| Crystal | Space group | Method | Remark | Result |
|---|---|---|---|---|
| SnGeTe | P4/nmm | MACE-MPA-0 (machine-learned potential) | - | cell volume V 171.4 Å³; number of atoms in the cell 6 |
| PbZn4S5 | I4/mmm, #139 | DFT (PBEsol) | - | cell volume (20 atoms) 361.1 Å³ |
| HT-clinoenstatite magnesium metasilicate | - | r2SCAN meta-GGA | - | unit-cell volume (Z = 8) 430.4 Å³ |
| GaGeO3 | P-31m, #162 | r2SCAN meta-GGA | - | conventional cell volume (10 atoms) 126.0 Å³ |
| HgIn4As4S | R3m, #160 | r2SCAN meta-GGA | - | volume of the conventional unit cell (hexagonal axes, Z = 3) 843.7 Å³ |
| Ti5O(AsO4)6 | R-3, #148 | HSE06 hybrid DFT | - | cell volume (hexagonal axes) 1738 Å³; number of atoms in the cell 108 |
| EuB2 | I4/mmm | DFT (PBEsol) | not the ground state | unit cell volume 92.99 Å³; number of formula units Z 2 |
| MgZr4Ag | P4/mmm, #123 | EAM (force field) | - | conventional cell volume 131.7 Å³; number of atoms in the cell 6 |
| Zr2Ti3N5 | C2/m, #12 | DFT (PBE) | - | volume of the conventional unit cell 213.5 Å³; number of formula units Z 2 |
| stannite-type Ag2ZnGeS4 | - | rev-vdW-DF2 | - | unit cell volume 350.5 Å³; number of formula units Z 2 |
| CaNb3O3 | Pm-3m, #221 | r2SCAN meta-GGA | - | unit cell volume (7 atoms) 87.71 Å³ |
| CdSiO3 (cadmium metasilicate) | Cm, #8 | DFT (PBE) | - | cell volume 250.0 Å³; number of atoms in the cell 20 |
| MgCdZn2O4 | Pm | SevenNet-l3i5 (machine-learned potential) | - | volume of the conventional unit cell (8 atoms) 107.5 Å³ |
| Fe2Sn | P-3m1, #164 | DFT (PBEsol) | - | unit-cell volume (Z = 2) 82.06 Å³ |
| Mg3Mn4S8 | C2/m, #12 | r2SCAN meta-GGA | - | volume of the unit cell (Z = 2) 541.5 Å³ |
| NaHS | P21/m | PBEsol+D3 | - | unit cell volume 96.00 Å³; number of formula units Z 2 |